Calculated properties

With r2SCAN meta-GGA, we obtain for tetragonal Co₂Ta₂GeSi [No. 115] a crystallographic density D_x of 10.82 g/cm3, a decomposition energy (negative if stable) of 32 meV atom⁻¹ and an atomization energy per atom of 6.20 eV atom⁻¹.
With r2SCAN meta-GGA, we obtain for cubic TlNa₇ [No. 225] a crystallographic density D_x of 2.28 g/cm3, a decomposition energy (negative if stable) of 25 meV atom⁻¹, an atomization energy per atom of 1.23 eV atom⁻¹ and a D(E_F) of 0.36 per eV per atom.
With r2SCAN+rVV10, we obtain for tetragonal PbLi₂SiTe₄ [No. 121] a crystallographic density D_x of 5.45 g/cm3 and an atomization energy per atom of 3.22 eV atom⁻¹.
With r2SCAN meta-GGA, we obtain for tetragonal Ni₂SmB₂C [No. 139] a crystallographic density D_x of 7.56 g/cm3, a decomposition energy (negative if stable) of -37 meV atom⁻¹ and a D(E_F) of 0.41 per eV per atom.
Calculations on hexagonal Ga₃Co₂Y [No. 191] with r2SCAN meta-GGA yield a crystallographic density D_x of 7.44 g/cm3, a decomposition energy (negative if stable) of 51 meV atom⁻¹, an atomization energy per atom of 4.09 eV atom⁻¹ and a D(E_F) of 0.44 per eV per atom.
With r2SCAN+rVV10, we obtain for melt-quenched amorphous In₂O₃/Ga₂O₃-doped ZnO (12.1 mol% In₂O₃ and 9.1 mol% Ga₂O₃) (remark: a learned potential made the glass) a dens. of 5.871 g/cm3, a modulus of elasticity in tension of 95.4 GPa, an average coordination number of the cations of 4.52, a bond length (mean) of 2.014 angstrom and a formation energy per atom (E_form) of -1.67 eV atom⁻¹.
Calculations on cubic GaNiMn₂ [No. 225] with r2SCAN meta-GGA yield a crystallographic density D_x of 7.38 g/cm3, an atomization energy per atom of 3.73 eV atom⁻¹ and a D(E_F) of 0.507 per eV per atom.
With r2SCAN meta-GGA, we obtain for tetragonal Sn₄AgRh₃Ba₂ [No. 115] a crystallographic density D_x of 8.03 g/cm3.
Calculations on rhombohedral AgYSSe [No. 166] with r2SCAN meta-GGA yield a crystallographic density D_x of 5.473 g/cm3, a ⟨d_NN⟩ of 2.697 angstrom, an a-axis length of 4.401 angstrom, a lattice constant c of 33.41 angstrom and a shortest interatomic distance involving Ag of 2.726 angstrom.
With r2SCAN meta-GGA, we obtain for amorphous Fe72P12B11W5 (remark: a learned potential made the glass) a dens. of 7.937 g/cm3, a mean coordination number ⟨r⟩ of 12.065, a bond length (mean) of 2.524 angstrom and a formation energy per atom (E_form) of -0.030 eV atom⁻¹.
Calculations on BaSrGe2 [Pmmn] with r2SCAN meta-GGA yield a crystallographic density D_x of 4.98 g/cm3, a decomposition energy (negative if stable) of 2 meV atom⁻¹, an atomization energy per atom of 3.62 eV atom⁻¹ and a D(E_F) of 0.25 per eV per atom.
With r2SCAN meta-GGA, we obtain for rock-salt CaO [Fm-3m] a crystallographic density D_x of 3.38 g/cm3, a decomposition energy (negative if stable) of -965 meV atom⁻¹ and an atomization energy per atom of 5.68 eV atom⁻¹. As measured, it has a density of 3300 kg/m³ (cubic, 293 K) and a cohesive energy of 254 kcal/mol.
With HSE06 hybrid DFT, we obtain for cubic PtNi₃Ti₄Ge₄ [No. 215] a crystallographic density D_x of 7.671 g/cm3, a ⟨d_NN⟩ of 2.450 angstrom, an a-axis length of 5.695 angstrom, an average distance between Pt and its 8 nearest neighbours of 2.533 angstrom and an average distance between Ni and its 8 nearest neighbours of 2.444 angstrom.
With r2SCAN+U, we obtain for monoclinic Hf₂NiSrO₆ [No. 12] a crystallographic density D_x of 7.77 g/cm3 and a decomposition energy (negative if stable) of 63 meV atom⁻¹.
Calculations on Ir4Ni [Immm] with r2SCAN meta-GGA yield a crystallographic density D_x of 20.29 g/cm3, a ⟨d_NN⟩ of 2.603 angstrom, an a-axis length of 2.701 angstrom, a cell parameter along the b axis of 3.762 angstrom, a lattice constant c of 13.33 angstrom and a mean bond length between the Ir site and its 12 nearest neighbours of 2.682 angstrom.
With r2SCAN meta-GGA, we obtain for monoclinic Pt₂Mn [No. 12] a crystallographic density D_x of 16.43 g/cm3, a ⟨d_NN⟩ of 2.733 angstrom, an a-axis length of 8.716 angstrom, a cell parameter along the b axis of 3.934 angstrom, a lattice constant c of 5.504 angstrom and a conventional-cell β of 107.5 deg.
With r2SCAN meta-GGA, we obtain for monoclinic WZn₂O₅ [No. 14] a crystallographic density D_x of 6.90 g/cm3, a decomposition energy (negative if stable) of 87 meV atom⁻¹ and an atomization energy per atom of 5.07 eV atom⁻¹.
Calculations on melt-quenched amorphous ZrO₂-Y₂O₃ (molar ratio 78:22) with r2SCAN+rVV10 (remark: a learned potential made the glass) yield a mass density ρ_m of 5.45 g/cm3.
With r2SCAN+rVV10, we obtain for melt-quenched amorphous Al₀.₇₄Si₀.₂₁Sc₀.₀₅O₁.₂₉N₀.₂₁ (remark: a learned potential made the glass) a dens. of 3.042 g/cm3, a modulus of elasticity in tension of 149.663 GPa, an average coordination number of the cations of 4.450, a bond length (mean) of 1.814 angstrom and a formation energy per atom (E_form) of -2.885 eV atom⁻¹.
With r2SCAN+rVV10, we obtain for trigonal AlSc₂BiTe₅ [No. 156] a crystallographic density D_x of 5.73 g/cm3, a decomposition energy (negative if stable) of 75 meV atom⁻¹, an atomization energy per atom of 3.93 eV atom⁻¹ and a D(E_F) of 0.02 per eV per atom.
With r2SCAN meta-GGA, we obtain for 2H-AgGaO2 [P63/mmc] a crystallographic density D_x of 7.27 g/cm3, a decomposition energy (negative if stable) of -63 meV atom⁻¹ and an atomization energy per atom of 4.27 eV atom⁻¹.
Calculations on melt-quenched amorphous Si₀.₈₈Mg₀.₁₂O₁.₇₂N₀.₁₁ with r2SCAN+rVV10 (remark: a learned potential made the glass) yield a dens. of 2.460 g/cm3, a modulus of elasticity in tension of 81.001 GPa, an average coordination number of the cations of 4.047, a bond length (mean) of 1.682 angstrom and a formation energy per atom (E_form) of -2.807 eV atom⁻¹.
With r2SCAN meta-GGA, we obtain for HfTiZnN [P63mc] a crystallographic density D_x of 8.86 g/cm3, a decomposition energy (negative if stable) of 123 meV atom⁻¹, an atomization energy per atom of 5.38 eV atom⁻¹ and a D(E_F) of 0.42 per eV per atom.
With r2SCAN+rVV10, we obtain for amorphous La50Ti50 oxide (remark: a learned potential made the glass) a mass density ρ_m of 5.23 g/cm3.